First-principles data

compound, space group, case, functional, remark, result
Pt5Sn, Cmmm, "neutral Sn vacancy, 36-atom cell", r2SCAN meta-GGA, -, density of states within about 0.4 eV of the Fermi level 0.805 states/eV per atom
Ga2IrTi5, "I4/mmm, tetragonal", -, BEEF-vdW, -, density of states within about 0.4 eV of the Fermi level 0.886 states/eV per atom
CoAl4, I4/mmm, "neutral Al vacancy (13-fold site), 25-atom cell", AM05, -, density of states within about 0.4 eV of the Fermi level 0.461 states/eV per atom
Fe2GeMnSi, "Pm, monoclinic", -, HSEsol, -, density of states within about 0.4 eV of the Fermi level 0.355 states/eV per atom; spin polarisation near the Fermi level -28.12 %; largest spin moment on one atom 3.900 μB
AsBiCd, "P3m1, trigonal", -, HSE06 hybrid DFT, -, density of states within about 0.4 eV of the Fermi level 0.337 states/eV per atom
ZrCuGe, I4/mmm, -, HISS, -, density of states within about 0.4 eV of the Fermi level 0.234 states/eV per atom; shear modulus (Hill average) 93.15 GPa; Young's modulus (Hill average) 228.7 GPa; elastic constant C11 245.8 GPa; elastic constant C12 114.1 GPa; elastic constant C13 65.90 GPa
NbPdSi, "Pnma, orthorhombic", (010) in-plane biaxial strain of +2.4%, optB88-vdW, -, density of states within about 0.4 eV of the Fermi level 0.561 states/eV per atom
CsCl-type CoSi, Pm-3m, -, PBEsol+SOC, -, "density of states within about 0.4 eV of the Fermi level 0.697 states/eV per atom; largest spin moment on one atom 0.471 μB; largest orbital moment on one atom, in size 0.012 μB"
AlCV2 MAX phase, "P63/mmc, hexagonal", "Ge replacing C, site fraction 1/8", DFT (PBEsol), -, density of states within about 0.4 eV of the Fermi level 0.607 states/eV per atom
NbPd8Pt2Ta, "C2/m, monoclinic", -, DFT (PBEsol), -, density of states within about 0.4 eV of the Fermi level 0.659 states/eV per atom; shear modulus (Hill average) 90.96 GPa; Young's modulus (Hill average) 240.5 GPa; highest zone-centre vibration of the computed cell 219.0 cm⁻¹; energy of mixing from NbPtPd4 and TaPtPd4 in the Cmmm structure 0.058 meV/atom; Poisson's ratio (Hill average) 0.322
InPd6Zr, "P4/mmm, tetragonal", -, MS-PBEl, -, density of states within about 0.4 eV of the Fermi level 0.462 states/eV per atom
Hg2Pb3Te6Zn, "Cmmm, orthorhombic", -, DFT-LDA, -, density of states within about 0.4 eV of the Fermi level 0.354 states/eV per atom
Mg3Pt12Sc, "P4/mmm, tetragonal", "neutral Sc-on-Mg antisite defect (site 1 of 2), simulation box of 32 atoms", DFT (PBEsol), -, density of states within about 0.4 eV of the Fermi level 0.717 states/eV per atom
Ag5BaMg5Sr, "Pmmm, orthorhombic", -, WC, -, density of states within about 0.4 eV of the Fermi level 0.508 states/eV per atom; energy of mixing from Sr2Mg5Ag5 and Ba2Mg5Ag5 in the Pmmm structure 0.953 meV/atom
δ-MoN, "P63mc, hexagonal", "Fe replacing Mo (site 1 of 2), site fraction 1/16", BLYP, -, density of states within about 0.4 eV of the Fermi level 0.426 states/eV per atom; spin polarisation near the Fermi level 1.42 %; net spin moment of the cell 1.895 μB; largest spin moment on one atom 2.376 μB
Mn2Nb3Ru, "P4/mmm, tetragonal", "Hf replacing Nb (next to 8 Mn and 6 Nb), site fraction 1/12", HSE12, -, density of states within about 0.4 eV of the Fermi level 0.281 states/eV per atom
BaNbO6PbTi, "I4/mmm, tetragonal", under 1.5 GPa, DFT (PBEsol), -, density of states within about 0.4 eV of the Fermi level 0.228 states/eV per atom
Ag5O4SbSe, "P4/nmm, tetragonal", -, revTPSS, -, density of states within about 0.4 eV of the Fermi level 0.118 states/eV per atom
CoFeSn4, "I422, tetragonal", -, vdW-DF-C09, -, density of states within about 0.4 eV of the Fermi level 0.784 states/eV per atom; spin polarisation near the Fermi level -35.89 %; largest spin moment on one atom 1.888 μB
Ga3Ir4NiY2, "C222, orthorhombic", "Zn replacing Ga (4-fold site), site fraction 1/9", DFT (PBEsol), -, density of states within about 0.4 eV of the Fermi level 0.656 states/eV per atom
V12Ga2SiGe, Fm-3, -, vdW-DF2, -, density of states within about 0.4 eV of the Fermi level 1.406 states/eV per atom
Ag7Cr, "Fm-3m, cubic", "neutral missing Ag atom (next to 12 Ag), simulation box of 32 atoms", HSEsol, -, density of states within about 0.4 eV of the Fermi level 0.251 states/eV per atom; spin polarisation near the Fermi level -5.36 %; net spin moment of the cell 18.8 μB; largest spin moment on one atom 4.280 μB
Al2MgPt9, "P4/mmm, tetragonal", "neutral missing Al atom, simulation box of 48 atoms", HSE06 hybrid DFT, -, density of states within about 0.4 eV of the Fermi level 0.550 states/eV per atom
CoRu, "P3m1, trigonal", "Mn replacing Co (site 1 of 5), dopant: Mn, 20%", r2SCAN meta-GGA, doubtful, density of states within about 0.4 eV of the Fermi level 0.961 states/eV per atom; spin polarisation near the Fermi level -14.11 %; net spin moment of the cell 9.763 μB; largest spin moment on one atom 3.443 μB